* Sr<sub>2</sub>VWO<sub>6</sub> (Fm-3m): r2SCAN+U n-type DOS effective mass 1.9 m0, conduction band effective density of states N<sub>c</sub> at room temperature 6.6e+19 per cm³, energy separation to the next conduction band of the same spin 0.50 eV, hole mass 2.4 m0, hole density-of-states effective mass 4.3 m0, N<sub>v</sub> at room temperature 2.2e+20 per cm³
* C<sub>19</sub>H<sub>24</sub>N<sub>4</sub>O<sub>3</sub> (P1): r2SCAN+rVV10 n-type DOS effective mass 3.2 m0, conduction band effective density of states N<sub>c</sub> at room temperature 1.5e+20 per cm³, energy difference between the first and second conduction bands 0.75 eV, hole mass 6.5 m0, hole density-of-states effective mass 11 m0, N<sub>v</sub> at room temperature 9.5e+20 per cm³
* CsCaTiBr<sub>6</sub> (C2): r2SCAN+U+rVV10 n-type DOS effective mass 5.4 m0, conduction band effective density of states N<sub>c</sub> at room temperature 3.2e+20 per cm³, energy separation to the next conduction band of the same spin 0.06 eV, separation between the spin-up and spin-down conduction band minima 0.68 eV, hole mass 8.9 m0, hole density-of-states effective mass 3.9 m0
* K<sub>2</sub>LiInBi<sub>2</sub> (Ibam): r2SCAN+rVV10 n-type DOS effective mass 0.66 m0, conduction band effective density of states N<sub>c</sub> at room temperature 1.3e+19 per cm³, energy difference between the first and second conduction bands 0.83 eV, hole mass 0.53 m0, hole density-of-states effective mass 1.2 m0, N<sub>v</sub> at room temperature 3.3e+19 per cm³
* Rb<sub>3</sub>DyTm<sub>2</sub>Te<sub>6</sub> (C2/m): r2SCAN+rVV10 n-type DOS effective mass 1.3 m0, conduction band effective density of states N<sub>c</sub> at room temperature 3.8e+19 per cm³, energy difference between the first and second conduction bands 0.29 eV, hole mass 0.51 m0, hole density-of-states effective mass 1.1 m0, N<sub>v</sub> at room temperature 2.7e+19 per cm³
* CsCN<sub>5</sub> (P2<sub>1</sub>/c): r2SCAN meta-GGA n-type DOS effective mass 16 m0, conduction band effective density of states N<sub>c</sub> at room temperature 1.5e+21 per cm³, energy difference between the first and second conduction bands 0.00 eV, hole density-of-states effective mass 32 m0, N<sub>v</sub> at room temperature 4.6e+21 per cm³, VB1–VB2 splitting 0.00 eV
* RaIn<sub>2</sub>F<sub>8</sub> (C2/m): r2SCAN meta-GGA n-type DOS effective mass 0.45 m0, conduction band effective density of states N<sub>c</sub> at room temperature 7.6e+18 per cm³, energy difference between the first and second conduction bands 2.67 eV, hole mass 8.5 m0, hole density-of-states effective mass 9.7 m0, N<sub>v</sub> at room temperature 7.6e+20 per cm³
* HfPtSi (F-43m): r2SCAN meta-GGA n-type DOS effective mass 2.3 m0, conduction band effective density of states N<sub>c</sub> at room temperature 9e+19 per cm³, energy difference between the first and second conduction bands 0.44 eV, hole mass 0.65 m0, hole density-of-states effective mass 3.3 m0, N<sub>v</sub> at room temperature 1.5e+20 per cm³
* green phase Gd211: r2SCAN meta-GGA n-type DOS effective mass 16 m0, conduction band effective density of states N<sub>c</sub> at room temperature 1.6e+21 per cm³, energy separation to the next conduction band of the same spin 0.00 eV, hole mass 5.1 m0, hole density-of-states effective mass 8.7 m0, N<sub>v</sub> at room temperature 6.4e+20 per cm³
* La<sub>2</sub>MgTcO<sub>6</sub> (C2/m): r2SCAN meta-GGA n-type DOS effective mass 4.1 m0, conduction band effective density of states N<sub>c</sub> at room temperature 2.1e+20 per cm³, energy separation to the next conduction band of the same spin 0.11 eV, hole mass 4.1 m0, hole density-of-states effective mass 4.9 m0, N<sub>v</sub> at room temperature 2.7e+20 per cm³
* In<sub>2</sub>IrO<sub>6</sub> (P4<sub>2</sub>/mnm): r2SCAN meta-GGA n-type DOS effective mass 2.6 m0, conduction band effective density of states N<sub>c</sub> at room temperature 1e+20 per cm³, energy separation to the next conduction band of the same spin 0.01 eV, hole mass 2.7 m0, hole density-of-states effective mass 8.0 m0, N<sub>v</sub> at room temperature 5.7e+20 per cm³
* CuCo<sub>4</sub>FeSe<sub>8</sub> (F-43m): r2SCAN meta-GGA n-type DOS effective mass 13 m0, conduction band effective density of states N<sub>c</sub> at room temperature 1.2e+21 per cm³, energy separation to the next conduction band of the same spin 0.00 eV, hole mass 4.2 m0, hole density-of-states effective mass 6.5 m0, N<sub>v</sub> at room temperature 4.2e+20 per cm³
* PtCrSnO<sub>6</sub> (P4<sub>2</sub>nm): r2SCAN meta-GGA n-type DOS effective mass 9.4 m0, conduction band effective density of states N<sub>c</sub> at room temperature 7.2e+20 per cm³, energy separation to the next conduction band of the same spin 0.00 eV, separation between the spin-up and spin-down conduction band minima 1.18 eV, hole mass 2.2 m0, hole density-of-states effective mass 4.4 m0
* FrK<sub>2</sub>Ag<sub>3</sub>P<sub>2</sub> (R-3m): r2SCAN+rVV10 n-type DOS effective mass 0.28 m0, conduction band effective density of states N<sub>c</sub> at room temperature 3.6e+18 per cm³, energy difference between the first and second conduction bands 0.75 eV, hole mass 0.58 m0, hole density-of-states effective mass 1.1 m0, N<sub>v</sub> at room temperature 3e+19 per cm³
* Mg<sub>2</sub>CdAs<sub>2</sub> (P3m1): r2SCAN meta-GGA n-type DOS effective mass 0.73 m0, conduction band effective density of states N<sub>c</sub> at room temperature 1.5e+19 per cm³, energy difference between the first and second conduction bands 0.92 eV, hole mass 0.42 m0, hole density-of-states effective mass 1.0 m0, N<sub>v</sub> at room temperature 2.7e+19 per cm³
* potassium tetraselenotungstate (K<sub>2</sub>WSe<sub>4</sub>) (Pnma): r2SCAN+rVV10 n-type DOS effective mass 1.0 m0, conduction band effective density of states N<sub>c</sub> at room temperature 2.5e+19 per cm³, energy difference between the first and second conduction bands 0.20 eV, hole mass 1.1 m0, hole density-of-states effective mass 1.4 m0, N<sub>v</sub> at room temperature 4.3e+19 per cm³
* MnUSe<sub>3</sub> (Cmcm): r2SCAN meta-GGA n-type DOS effective mass 7.5 m0, conduction band effective density of states N<sub>c</sub> at room temperature 5.2e+20 per cm³, energy separation to the next conduction band of the same spin 0.16 eV, hole mass 0.95 m0, hole density-of-states effective mass 1.0 m0, N<sub>v</sub> at room temperature 2.5e+19 per cm³
* In5S5Cl (P21/m): r2SCAN meta-GGA n-type DOS effective mass 0.90 m0, conduction band effective density of states N<sub>c</sub> at room temperature 2.2e+19 per cm³, energy difference between the first and second conduction bands 0.06 eV, hole mass 1.3 m0, hole density-of-states effective mass 1.8 m0, N<sub>v</sub> at room temperature 5.8e+19 per cm³
* YWO4Br (P-1): r2SCAN meta-GGA n-type DOS effective mass 1.7 m0, conduction band effective density of states N<sub>c</sub> at room temperature 5.3e+19 per cm³, energy difference between the first and second conduction bands 0.15 eV, hole mass 1.2 m0, hole density-of-states effective mass 5.8 m0, N<sub>v</sub> at room temperature 3.5e+20 per cm³
* NaYbNiWO6 (P21): r2SCAN+U n-type DOS effective mass 33 m0, conduction band effective density of states N<sub>c</sub> at room temperature 4.8e+21 per cm³, energy separation to the next conduction band of the same spin 0.00 eV, hole mass 6.9 m0, hole density-of-states effective mass 6.1 m0, N<sub>v</sub> at room temperature 3.8e+20 per cm³
* GeOF<sub>2</sub> (C2/m): r2SCAN+rVV10 n-type DOS effective mass 0.54 m0, conduction band effective density of states N<sub>c</sub> at room temperature 1e+19 per cm³, energy difference between the first and second conduction bands 1.37 eV, hole mass 7.9 m0, hole density-of-states effective mass 14 m0, N<sub>v</sub> at room temperature 1.3e+21 per cm³
* K4SiSe4 (P42/nmc): r2SCAN+rVV10 n-type DOS effective mass 0.36 m0, conduction band effective density of states N<sub>c</sub> at room temperature 5.5e+18 per cm³, energy difference between the first and second conduction bands 0.20 eV, hole mass 5.4 m0, hole density-of-states effective mass 5.3 m0, N<sub>v</sub> at room temperature 3e+20 per cm³
* Na2CeCdO4 (sodium cerium cadmium oxide) (#10): r2SCAN meta-GGA n-type DOS effective mass 23 m0, conduction band effective density of states N<sub>c</sub> at room temperature 2.7e+21 per cm³, energy difference between the first and second conduction bands 0.20 eV, hole mass 3.0 m0, hole density-of-states effective mass 9.3 m0, N<sub>v</sub> at room temperature 7.1e+20 per cm³
* PbTe<sub>5</sub>O<sub>11</sub> (C2/c): r2SCAN meta-GGA n-type DOS effective mass 5.6 m0, conduction band effective density of states N<sub>c</sub> at room temperature 3.4e+20 per cm³, energy difference between the first and second conduction bands 0.00 eV, hole mass 3.5 m0, hole density-of-states effective mass 4.4 m0, N<sub>v</sub> at room temperature 2.3e+20 per cm³